* W2La3N6 (I4/mmm): DFT-r2SCAN states at the Fermi level per eV per atom of its element (La 5d) 0.27, states at the Fermi level per eV per atom of its element (La 4f) 0.099, states at the Fermi level per eV per atom of its element (W 5d) 0.85, states at the Fermi level per eV per atom of its element (N 2p) 0.15
* CuRbTeSe3 (P21/m): r2SCAN+rVV10 states at the Fermi level per eV per atom of its element (Cu 3d) 0.26, states at the Fermi level per eV per atom of its element (Te 5s) 0.001, states at the Fermi level per eV per atom of its element (Te 5p) 0.099, states at the Fermi level per eV per atom of its element (Se 4p) 0.14
* Sn5Ga2Ca4 (P2/m): DFT-r2SCAN states at the Fermi level per eV per atom of its element (Ca 3d) 0.22, states at the Fermi level per eV per atom of its element (Ga 4s) 0.021, states at the Fermi level per eV per atom of its element (Ga 4p) 0.20, states at the Fermi level per eV per atom of its element (Sn 5s) 0.042, states at the Fermi level per eV per atom of its element (Sn 5p) 0.27
* CuPd4Sc (Cmmm): DFT-r2SCAN states at the Fermi level per eV per atom of its element (Sc 3d) 0.24, states at the Fermi level per eV per atom of its element (Pd 4d) 0.19, states at the Fermi level per eV per atom of its element (Cu 3d) 0.087
* Y2Ir3PdGe4 (P-4m2): DFT-r2SCAN states at the Fermi level per eV per atom of its element (Y 4d) 0.55, states at the Fermi level per eV per atom of its element (Ir 5d) 0.45, states at the Fermi level per eV per atom of its element (Pd 4d) 0.36, states at the Fermi level per eV per atom of its element (Ge 4s) 0.023, states at the Fermi level per eV per atom of its element (Ge 4p) 0.29
* Ti3RuCu2 (P4/mmm): DFT-r2SCAN states at the Fermi level per eV per atom of its element (Ti 3d) 0.81, states at the Fermi level per eV per atom of its element (Ru 4d) 0.18, states at the Fermi level per eV per atom of its element (Cu 3d) 0.13
* CrYB4 (Pbam): DFT-r2SCAN states at the Fermi level per eV per atom of its element (Y 4d) 0.082, states at the Fermi level per eV per atom of its element (Cr 3d) 0.096, states at the Fermi level per eV per atom of its element (B 2p) 0.011
* GaPd5Mg2Si2 (P4/mbm): DFT-r2SCAN states at the Fermi level per eV per atom of its element (Pd 4d) 0.19, states at the Fermi level per eV per atom of its element (Ga 4s) 0.064, states at the Fermi level per eV per atom of its element (Ga 4p) 0.32, states at the Fermi level per eV per atom of its element (Si 3p) 0.45
* VPd4Ag (Pmmm): DFT-r2SCAN states at the Fermi level per eV per atom of its element (V 3d) 1.51, states at the Fermi level per eV per atom of its element (Pd 4d) 0.36, states at the Fermi level per eV per atom of its element (Ag 4d) 0.089
* AuSc2As (Cmcm): DFT-r2SCAN states at the Fermi level per eV per atom of its element (Sc 3d) 0.53, states at the Fermi level per eV per atom of its element (Au 5d) 0.050, states at the Fermi level per eV per atom of its element (As 4s) 0.003, states at the Fermi level per eV per atom of its element (As 4p) 0.067
* HfSrAs2 (R-3m): DFT-r2SCAN states at the Fermi level per eV per atom of its element (Sr 4d) 0.081, states at the Fermi level per eV per atom of its element (Hf 5d) 0.14, states at the Fermi level per eV per atom of its element (As 4s) 0.001, states at the Fermi level per eV per atom of its element (As 4p) 0.080
* PtRhRuMo (Pmmm): DFT-r2SCAN states at the Fermi level per eV per atom of its element (Mo 4d) 1.42, states at the Fermi level per eV per atom of its element (Ru 4d) 0.84, states at the Fermi level per eV per atom of its element (Rh 4d) 0.76, states at the Fermi level per eV per atom of its element (Pt 5d) 0.46
* Sc6InAs2Te3 (C2/m): DFT-r2SCAN states at the Fermi level per eV per atom of its element (Te 5p) 0.077
* Ga3PtCa (Cmcm): DFT-r2SCAN states at the Fermi level per eV per atom of its element (Ca 3d) 0.21, states at the Fermi level per eV per atom of its element (Pt 5d) 0.19, states at the Fermi level per eV per atom of its element (Ga 4s) 0.035, states at the Fermi level per eV per atom of its element (Ga 4p) 0.21
* La3Pt2Zn4 (C2/m): DFT-r2SCAN states at the Fermi level per eV per atom of its element (La 5d) 1.01, states at the Fermi level per eV per atom of its element (La 4f) 0.13, states at the Fermi level per eV per atom of its element (Pt 5d) 0.15, states at the Fermi level per eV per atom of its element (Zn 3d) 0.007
* IrZrMgSc (F-43m): DFT-r2SCAN states at the Fermi level per eV per atom of its element (Sc 3d) 0.13, states at the Fermi level per eV per atom of its element (Zr 4d) 0.26, states at the Fermi level per eV per atom of its element (Ir 5d) 0.047